HfSe3 (space group P2_1/m) by r²SCAN+D4 => density 7.21 g/cm³, energy above competing phases -7 meV/atom
WLuO4 (space group I4_1/a) by r²SCAN+U => density 9.76 g/cm³
KSi2As3 (space group C2/c) by r2SCAN meta-GGA => density 3.49 g/cm³, energy above competing phases -7 meV/atom, cohesive energy 3.49 eV/atom
TaCsI6 (space group C2/c) by r²SCAN+rVV10 => density 5.52 g/cm³, energy above competing phases -30 meV/atom, cohesive energy 3.11 eV/atom
AlCoO3 (space group R32), ISPIN = 1 by r2SCAN meta-GGA => density 5.25 g/cm³, cohesive energy 5.66 eV/atom
TaAcO4 (space group Cmc2_1) by r²SCAN+rVV10 => density 9.29 g/cm³, energy above competing phases -92 meV/atom, cohesive energy 7.51 eV/atom
KAuS (space group Cmcm) by r2SCAN meta-GGA => density 5.38 g/cm³, energy above competing phases -20 meV/atom, cohesive energy 3.29 eV/atom
Ca2CuN2 (space group I4/mmm) by r²SCAN+rVV10 => density 3.74 g/cm³, energy above competing phases 27 meV/atom, cohesive energy 4.38 eV/atom, states at Fermi level 0.53 per eV per atom
K2Te (space group Fm-3m) by r²SCAN+rVV10 => density 2.55 g/cm³, energy above competing phases -159 meV/atom, cohesive energy 2.65 eV/atom [experiment: density 2.52 g/cm³ (fluorite, pycnometric), cohesive energy 2.52 eV per atom (heats of formation)]
amorphous Hf74La26 oxynitride with 41% N by r²SCAN+rVV10 (remark: a learned potential made the glass) => density 8.770 g/cm³, Young's modulus 130.492 GPa, mean coordination of the cations 5.900, mean bond length 2.239 Å, formation energy -2.878 eV/atom
HgNaPO4 (space group Cmcm) by r2SCAN meta-GGA => density 5.95 g/cm³, energy above competing phases -29 meV/atom, cohesive energy 4.22 eV/atom
BiLa2Sb2 (space group Immm) by DFT (PBEsol) => density 7.905 g/cm³, mean distance to the nearest neighbour 3.244 Å, lattice constant a 4.451 Å, lattice constant b 7.975 Å, lattice constant c 8.644 Å, mean distance from the La site to its 8 nearest neighbours 3.338 Å
GaZn3AgS5 (space group C222_1) by r²SCAN+rVV10 => density 4.42 g/cm³, energy above competing phases 14 meV/atom, cohesive energy 3.48 eV/atom
V3CP (space group Cmcm) by r2SCAN meta-GGA => density 5.81 g/cm³, energy above competing phases 4 meV/atom, cohesive energy 5.78 eV/atom, states at Fermi level 0.69 per eV per atom
schafarzikite-type MnSb2O4 by r²SCAN+U => density 5.22 g/cm³, energy above competing phases -34 meV/atom [experiment: density 5.31 g/cm³ (Pb3O4 type, X-ray density)]
Ge10Sb23Se67 glass by r²SCAN+rVV10 (remark: a learned potential made the glass) => density 4.81 g/cm³
SiONH (space group P-62c) by r²SCAN+rVV10 => density 2.00 g/cm³, energy above competing phases 33 meV/atom, cohesive energy 5.33 eV/atom
MgGeBi2 (space group R-3m) by r²SCAN+rVV10 => density 7.94 g/cm³, energy above competing phases 245 meV/atom, cohesive energy 2.63 eV/atom, states at Fermi level 0.52 per eV per atom
HfZr2Fe6Al3 (space group Immm) by DFT (PBEsol) => density 8.088 g/cm³, mean distance to the nearest neighbour 2.580 Å, lattice constant a 4.221 Å, lattice constant b 5.970 Å, lattice constant c 12.66 Å, mean distance from Hf to its 8 nearest neighbours 2.583 Å
Pd4MgBa2As3 (space group P-4m2) by r2SCAN meta-GGA => density 7.43 g/cm³
TiLu2O5 (space group Ama2) by r2SCAN meta-GGA => density 7.13 g/cm³, energy above competing phases 63 meV/atom, cohesive energy 7.08 eV/atom
NbYSrBaO6 (space group P4_2/n) by r2SCAN meta-GGA => density 5.71 g/cm³, energy above competing phases 11 meV/atom, cohesive energy 6.52 eV/atom
amorphous As36Ge32Se32 by r²SCAN+rVV10 (remark: a learned potential made the glass) => density 4.700 g/cm³, Young's modulus 29.184 GPa, mean coordination 2.997, mean bond length 2.455 Å, formation energy -0.030 eV/atom
Ba2MgSe3 (space group Immm) by HSE06 hybrid DFT => density 4.780 g/cm³, mean distance to the nearest neighbour 2.990 Å, lattice constant a 4.337 Å, lattice constant b 6.461 Å, lattice constant c 13.29 Å, mean distance from the Ba site to its 6 nearest neighbours 3.241 Å